{"formula": "triclinic Y₂MoO₃(SeO₃)₃", "sg": "#2", "xc": "r2SCAN", "total magnetic moment per formula unit [μB]": 0.00}
{"formula": "monoclinic CsTi₂Cl₇", "sg": "#11", "xc": "r²SCAN+rVV10", "magnetic moment [μB/formula unit]": 0.00}
{"formula": "TaV2H", "sg": "P63/mmc", "xc": "r2SCAN", "magnetic moment [μB/formula unit]": 0.00}
{"formula": "HfTiS2", "sg": "P-6m2", "xc": "r2SCAN", "magnetic moment per formula unit [μB]": 0.00}
{"formula": "Fe11Si5", "sg": "Pm-3m", "xc": "r2SCAN", "remark": "the magnetic order is undecided", "total spin moment per formula unit [μB]": 15.88}
{"formula": "monoclinic V₄SSe₆Te", "sg": "#8", "xc": "r²SCAN+D3(BJ)", "remark": "another spin order may be lower", "net magnetic moment [μB per formula unit]": 3.99}
{"formula": "Ni3GaAl2", "sg": "P6/mmm", "xc": "r2SCAN", "total magnetic moment per formula unit [μB]": 0.00}
{"formula": "tetragonal NiCu₂Zn", "sg": "#123", "xc": "r2SCAN", "total magnetic moment per formula unit [μB]": 0.00}
{"formula": "orthorhombic Lu₂Co₃Si₅", "sg": "#72", "xc": "PBE", "magnetic moment [μB per formula unit]": 0.26}
{"formula": "cubic NaMoF₆", "sg": "#225", "xc": "r²SCAN+rVV10", "net moment [μB/formula unit]": 1.00}
{"formula": "cubic Cr₂AuSe₄", "sg": "#227", "xc": "r2SCAN", "magnetic moment [μB per formula unit]": 5.38}
{"formula": "tetragonal V₅Mo₄Co", "sg": "#123", "xc": "r2SCAN", "magnetic moment [μB/formula unit]": 1.43}
{"formula": "YNiO3", "sg": "Pnma", "xc": "PBEsol", "magnetic moment [μB per formula unit]": 0.72}
{"formula": "Li3IrPd4Cd4In4", "sg": "P4/mmm", "xc": "r²SCAN+rVV10", "total spin moment [μB per formula unit]": 0.00}
{"formula": "Rb3InAs2", "sg": "Ibam", "xc": "r²SCAN+rVV10", "total magnetic moment per formula unit [μB]": 0.00}
{"formula": "tetragonal LaSc₂Au₃", "sg": "#123", "xc": "r2SCAN", "total magnetic moment [μB/formula unit]": 0.13}
{"formula": "Sc8Ta", "sg": "I4/mmm", "xc": "r2SCAN", "magnetic moment per formula unit [μB]": 0.00}
{"formula": "GdCo4C", "sg": "P6/mmm", "xc": "PBE+U", "remark": "another spin order may be lower", "net magnetic moment [μB/formula unit]": 4.15}
{"formula": "monoclinic Ta₃WH₄", "sg": "#10", "xc": "r2SCAN", "net magnetic moment per f.u. [μB]": 0.00}
{"formula": "tetragonal Be₄SiO₃N₂", "sg": "#119", "xc": "HSE06", "total spin moment per formula unit [μB]": 0.00}
{"formula": "HfBr3", "sg": "P63/mcm", "xc": "rVV10", "magnetic moment per formula unit [μB]": 0.00}
{"formula": "monoclinic CoPt₈Cu₂", "sg": "#12", "xc": "r2SCAN", "total magnetic moment [μB/formula unit]": 3.42}
{"formula": "monoclinic Mg₅Pt₃", "sg": "#12", "xc": "r2SCAN", "net moment [μB/formula unit]": 0.00}
{"formula": "hexagonal lithium potassium molybdate", "sg": "#173", "xc": "r²SCANh", "net magnetic moment [μB per formula unit]": 0.00}
{"formula": "triclinic Cu₂Co(AsO₄)₂", "sg": "#2", "xc": "r²SCAN+U", "net magnetic moment [μB per formula unit]": 0.00}
{"formula": "Cs2Rb4Co2O5", "sg": "P42/mnm", "xc": "PBE+U", "total spin moment [μB/formula unit]": 0.00}
{"formula": "CaNiPuS3", "sg": "Cmcm", "xc": "r2SCAN", "net magnetic moment [μB per formula unit]": 4.00}
{"formula": "hexagonal Hf₂Fe₃Ge", "sg": "#194", "xc": "r2SCAN", "total magnetic moment per formula unit [μB]": 4.57}
{"formula": "FePd2Sb2", "sg": "P-6m2", "xc": "r2SCAN", "total spin moment per formula unit [μB]": 0.00}
{"formula": "tetragonal Pb₂FeSi₂O₇", "sg": "#113", "xc": "r2SCAN", "net magnetic moment [μB/formula unit]": 0.00}
{"formula": "hexagonal Zr₁₀Ga₃Sb₃", "sg": "#189", "xc": "r²SCAN+rVV10", "total spin moment [μB/formula unit]": 0.00}
{"formula": "orthorhombic Sr₃LaV₂O₈", "sg": "#38", "xc": "r²SCAN+U", "total magnetic moment [μB per formula unit]": 0.00}